{"formula": "Mg2Si2P3Bi", "sg": "C2", "xc": "PET-OMat-S (machine-learned potential)", "unit cell volume (16 atoms) [Å³]": 379.1}
{"formula": "LuNaSeS", "sg": "P2/m, monoclinic", "xc": "GGA-PBEsol", "conventional cell volume [Å³]": 181.0, "number of atoms in the cell": 8}
{"formula": "inverse perovskite barium lithium fluoride", "xc": "PBE+D4", "unit-cell volume (Z = 1) [Å³]": 65.09}
{"formula": "LiAg3TiSe4", "sg": "P-43m", "xc": "PBEsol+U", "cell volume [Å³]": 222.8, "number of formula units Z": 1}
{"formula": "Zr2AgNi", "sg": "P4/mmm", "xc": "PET-OMat-S (machine-learned potential)", "unit cell volume (Z = 1) [Å³]": 72.84, "volume per atom [Å³]": 18.21}
{"formula": "hcp gold", "sg": "P63/mmc, hexagonal", "xc": "SG4", "unit cell volume (2 atoms) [Å³]": 33.91, "volume per atom [Å³]": 16.95}
{"formula": "SnCd4Te5", "sg": "I4/mmm, tetragonal", "xc": "rev-vdW-DF2", "unit-cell volume [Å³]": 595.5, "number of formula units Z": 2}
{"formula": "BaTi2O5", "sg": "C2", "xc": "r2SCAN meta-GGA", "unit cell volume [Å³]": 612.5, "number of formula units Z": 6}
{"formula": "MgGeN2", "sg": "P3m1", "xc": "DFT-LDA", "unit-cell volume (Z = 1) [Å³]": 46.73}
{"formula": "Cu2Ge2MoTe5", "sg": "P-1", "xc": "r²SCAN+rVV10", "volume of the conventional unit cell (80 atoms) [Å³]": 2020, "volume per atom [Å³]": 25.25}
{"formula": "Zn2Si2Bi3P", "sg": "P1", "xc": "PET-OMat-S+D3(BJ) (machine-learned potential)", "cell volume V (Z = 1) [Å³]": 215.8}
{"formula": "Al2In4N5P", "sg": "P3m1, trigonal", "xc": "MACE-MPA-0 (machine-learned potential)", "volume of the conventional unit cell (12 atoms) [Å³]": 188.6}
{"formula": "SnNi2Sb", "sg": "Amm2, orthorhombic", "xc": "r2SCAN meta-GGA", "volume of the conventional unit cell (8 atoms) [Å³]": 131.1}
{"formula": "GdGe39AsSe32S7", "sg": "P1", "xc": "r2SCAN meta-GGA", "cell volume V [Å³]": 1987, "number of formula units Z": 1}
{"formula": "SiGe7", "sg": "P-43m, cubic", "xc": "AM05", "cell volume [Å³]": 182.1, "number of formula units Z": 1}
{"formula": "carbon", "sg": "Fd-3m, cubic", "xc": "GGA-PBEsol", "unit-cell volume (8 atoms) [Å³]": 44.84}
{"formula": "BaCa3Au2O4Cl2", "sg": "Pm", "xc": "TM", "volume of the conventional unit cell [Å³]": 243.3, "number of formula units Z": 1}
{"formula": "magnesium silver antimonide", "sg": "F-43m, cubic", "xc": "r2SCAN meta-GGA", "volume of the unit cell (Z = 4) [Å³]": 276.0}
{"formula": "ZrSiS4", "sg": "C2/m", "xc": "r2SCAN meta-GGA", "unit cell volume [Å³]": 582.5, "number of atoms in the cell": 24}
{"formula": "BiNi2BP2O10", "sg": "P21/m", "xc": "r²SCAN+U", "unit cell volume (Z = 2) [Å³]": 344.6, "volume per atom [Å³]": 10.77}
{"formula": "SnO5S", "sg": "C2/c, monoclinic", "xc": "r²SCAN+rVV10", "unit cell volume [Å³]": 362.0, "number of formula units Z": 4}
{"formula": "Ru2Y2I", "sg": "P63/mmc, hexagonal", "xc": "r²SCAN+rVV10", "unit cell volume (10 atoms) [Å³]": 260.0}
{"formula": "NiAs2O6", "sg": "P-31m, trigonal", "xc": "r²SCAN+U", "cell volume [Å³]": 87.84, "number of formula units Z": 1}
{"formula": "Bi2Sb2SeTe5", "sg": "C2/m", "xc": "PBE+D3(BJ)", "cell volume (20 atoms) [Å³]": 632.6, "volume per atom [Å³]": 31.63}